Computed values

Calculations on MgO2 (Pnnm) with r2SCAN, harmonic yield a ratio of the frequencies just above and just below the lowest phonon gap in r2SCAN (1 for a gapless spectrum) of 1.49, a zero-point energy (r2SCAN) of 78.3 meV atom⁻¹ and a r2SCAN vibrational entropy at 298 K of 42.9 J/(mol K).
Calculations on Hf4BN3 (Pm-3m) with r2SCAN+rVV10, harmonic yield a ratio of the frequencies just above and just below the lowest phonon gap in r2SCAN (1 for a gapless spectrum) of 1.98, a zero-point energy (r2SCAN) of 62.6 meV atom⁻¹ and a r2SCAN vibrational entropy at 298 K of 172.8 J/(mol K).
With r2SCAN+rVV10, harmonic, we obtain for YZr2N3 (P-3m1) a ratio of the frequencies just above and just below the lowest phonon gap in r2SCAN (1 for a gapless spectrum) of 1.57, a zero-point energy (r2SCAN) of 61.7 meV atom⁻¹ and a r2SCAN vibrational entropy at 298 K of 113.4 J/(mol K).
With r2SCAN, harmonic, we obtain for Ti2Sn3O10 (Cmm2) a ratio of the frequencies just above and just below the lowest phonon gap in r2SCAN (1 for a gapless spectrum) of 1, a zero-point energy (r2SCAN) of 71.2 meV atom⁻¹ and a r2SCAN vibrational entropy at 298 K of 258 J/(mol K).